Simulation summary

| compound | space group | functional | result |
|---|---|---|---|
| RbLaSi(CN<sub>2</sub>)<sub>4</sub> | I-4 | r2SCAN meta-GGA | C–N nearest-neighbor distance 1.18 Å; Si–N nearest-neighbor distance 1.71 Å; La–N nearest-neighbor distance 2.54 Å; Rb–N nearest-neighbor distance 3.38 Å |
| ScPdGa | P-62m | r2SCAN meta-GGA | heat of formation -0.9 eV atom⁻¹ |